Simulation summary

Within SCAN, TlLiNaSb (R3m, rhombohedral) is found to have a DOS near EF (about ±0.2 eV) of 0.104 states/eV per atom.
Cu3SbTe4 (I-42m, tetragonal) was studied in SOGGA, where its DOS near EF (about ±0.2 eV) equals 0.360 states/eV per atom.
cubic perovskite SrTaO3 (Pm-3m) (+3% biaxial strain in the (110) plane) was studied in AM05, where its DOS near EF (about ±0.2 eV) equals 0.236 states/eV per atom, its strain energy equals 19.62 meV per atom and its mean biaxial stress (tension positive) equals 8.112 GPa.
Within HSE06, In2AgSc3 (P4/mmm, tetragonal) is found to have a DOS near EF (about ±0.2 eV) of 0.420 states/eV per atom.
CdAgY4 (P4/mmm, tetragonal) (on the lattice of Y4AgIn) was studied in rSCAN, where its DOS near EF (about ±0.2 eV) equals 1.545 states/eV per atom.
Within r2SCAN+SOC, the (100) Nb10Ta surface (C2/m, monoclinic) (16.2 Å film) is found to have a DOS near EF (about ±0.2 eV) of 1.304 states/eV per atom.
Within HSEsol, CuIr2Ru (P4/mmm, tetragonal) is found to have a DOS near EF (about ±0.2 eV) of 0.589 states/eV per atom, an avg. Fermi velocity vF of 6.446 10⁵ m/s, a Hill shear modulus of 183.2 GPa, an aggregate Young's modulus Y (VRH) of 461.1 GPa, an elastic stiffness coefficient c11 of 665.1 GPa and an elastic stiffness coefficient c12 of 128.8 GPa.
Within HSEsol, MgNi2IrB (P4/mmm, tetragonal) is found to have a DOS near EF (about ±0.2 eV) of 0.107 states/eV per atom.
Ir2YGe2 (P4/nmm, tetragonal) was studied in HSE06, where its DOS near EF (about ±0.2 eV) equals 0.361 states/eV per atom.
The (110) surface of IrCo4Al5 (P4/mmm) (8.1 Å film) was studied in BEEF-vdW (remark: doubtful), where its DOS near EF (about ±0.2 eV) equals 0.671 states/eV per atom.
Within PBEsol+SOC, A15 V3Pt (Pm-3n) is found to have a DOS near EF (about ±0.2 eV) of 1.383 states/eV per atom.
AuTiZr2 (P4/mmm, tetragonal) was studied in MS2, where its DOS near EF (about ±0.2 eV) equals 0.889 states/eV per atom and its avg. Fermi velocity vF equals 2.509 10⁵ m/s.
the (010) Sn4NiPd surface (P2_1/c, monoclinic) (10.4 Å film) was studied in PBEsol (remark: doubtful: the cells may differ in a second way, such as a distortion that only some of them made, so their differences needn't come from the stated change), where its DOS near EF (about ±0.2 eV) equals 0.437 states/eV per atom.
Within r2SCAN, IrHf2Ge2 (P4/mbm, tetragonal) is found to have a DOS near EF (about ±0.2 eV) of 0.414 states/eV per atom.
Within TM, rutile WO2 (P42/mnm) is found to have a DOS near EF (about ±0.2 eV) of 0.251 states/eV per atom.
A 2D sheet of Ta2BSe2 (R-3m, rhombohedral) (3 layers) was studied in TASK, where its DOS near EF (about ±0.2 eV) equals 0.272 states/eV per atom.
the (001) NiLaGe2 surface (Pnma, orthorhombic) (15.7 Å film) was studied in vdW-DF2, where its DOS near EF (about ±0.2 eV) equals 0.567 states/eV per atom.
Zr2Nb2CN (P3m1) was studied in optB86b-vdW, where its DOS near EF (about ±0.2 eV) equals 0.686 states/eV per atom.
Within SOGGA, Mn2FeCoC4 (I-4) (-2.4% uniaxial strain along [001]) is found to have a DOS near EF (about ±0.2 eV) of 0.446 states/eV per atom, a spin polarization P close to the Fermi level of -87.04 % and a highest spin magnetic moment among all atomic sites of 0.699 Bohr magnetons.
Within PBEsol, CuIrMg4 (I422, tetragonal) is found to have a DOS near EF (about ±0.2 eV) of 0.216 states/eV per atom, a Hill shear modulus of 38.76 GPa, an aggregate Young's modulus Y (VRH) of 98.51 GPa, an elastic stiffness coefficient c11 of 105.3 GPa, an elastic stiffness coefficient c12 of 67.28 GPa and an elastic stiffness coefficient c13 of 41.32 GPa.
Within LDA, NiHf6As2 (P-62m, hexagonal) (on the lattice of Ti6NiAs2) is found to have a DOS near EF (about ±0.2 eV) of 0.639 states/eV per atom.
Within LDA, In2Zr6N (P4/mmm, tetragonal) is found to have a DOS near EF (about ±0.2 eV) of 1.028 states/eV per atom.
Ni3Zn (I4/mmm, tetragonal) was studied in r2SCAN, where its DOS near EF (about ±0.2 eV) equals 0.842 states/eV per atom, its avg. Fermi velocity vF equals 2.689 10⁵ m/s, its spin polarization P close to the Fermi level equals -65.20 % and its highest spin magnetic moment among all atomic sites equals 0.725 Bohr magnetons.
PtV (P4/mmm, tetragonal) was studied in WC, where its DOS near EF (about ±0.2 eV) equals 0.703 states/eV per atom and its avg. Fermi velocity vF equals 4.492 10⁵ m/s.